Calculated properties

O₆₀Sr₂₀Ti₂₀ glass, substitutional indium on the titanium site, mean over sites; HSE06 (remark: this method failed its lab check; a learned potential made the glass); (0/-1) defect level above the top of the valence band: 1.04 eV; (0/-1) defect level below the bottom of the conduction band: 3.76 eV; (-2/-3) defect level above the top of the valence band: 3.77 eV; (-2/-3) defect level below the bottom of the conduction band: 1.04 eV; (-1/-3) defect level above the top of the valence band: 4.04 eV; (-1/-3) defect level below the bottom of the conduction band: 0.77 eV
cubic BaSnO3 (space group Pm-3m), La on Ba's site; HSE06 (remark: further charges may be stable); (+1/0) defect level above the top of the valence band: 2.51 eV; (+1/0) defect level below the bottom of the conduction band: 0.00 eV
indium gallium zinc oxide (InGaZnO₄) (space group P2/m), defect pair of a vacant indium site and a zinc-on-gallium antisite defect, an ordered alloy; HSE06 (remark: Zn_Ga–v_In(+1) can rearrange into a lower defect; the host may rearrange around Zn_Ga–v_In(+1); a lower state of Zn_Ga–v_In(+1) may be missing; Zn_Ga–v_In(0) can rearrange into a lower defect; the host may rearrange around Zn_Ga–v_In(0); Zn_Ga–v_In can rearrange into a lower defect); (+1/0) defect level above the top of the valence band: 0.45 eV; (+1/0) defect level below the bottom of the conduction band: 2.53 eV
CaZn3O4 (space group Cm), Ca vacancy; r2SCAN with HSE06 band edges; (-1/-2) defect level above the top of the valence band: 2.15 eV; (-1/-2) defect level below the bottom of the conduction band: 0.88 eV
monoclinic O₆Sr₂WZn, zinc-on-strontium antisite defect; DD-RSH-CAM (remark: The perfect crystal gains by a distortion that a defect or a carrier set off in another calculation, so it is probably unstable at 0 K, and these numbers are for the undistorted form); (+2/0) defect level above the top of the valence band: 1.60 eV; (+2/0) defect level below the bottom of the conduction band: 4.24 eV
Th2O(PO4)2 (space group Cmce), Zr on Th's site; r2SCAN with HSE06 band edges; (0/-1) defect level above the top of the valence band: 5.94 eV; (0/-1) defect level below the bottom of the conduction band: 1.01 eV
HT-clinoenstatite MgO₃Si, vacant silicon site; HSE06 (remark: further charges may be stable); (+2/+1) defect level above the top of the valence band: 0.47 eV; (+2/+1) defect level below the bottom of the conduction band: 6.11 eV; (+1/0) defect level above the top of the valence band: 1.19 eV; (+1/0) defect level below the bottom of the conduction band: 5.39 eV; (0/-4) defect level above the top of the valence band: 3.04 eV; (0/-4) defect level below the bottom of the conduction band: 3.54 eV
bismuth indium oxide (BiInO₃) (space group Pna2₁), substitutional vanadium on the indium site; r2SCAN with HSE06 band edges; (+2/+1) defect level above the top of the valence band: 1.96 eV; (+2/+1) defect level below the bottom of the conduction band: 2.21 eV; (+1/0) defect level above the top of the valence band: 2.45 eV; (+1/0) defect level below the bottom of the conduction band: 1.72 eV; (0/-1) defect level above the top of the valence band: 3.17 eV; (0/-1) defect level below the bottom of the conduction band: 1.01 eV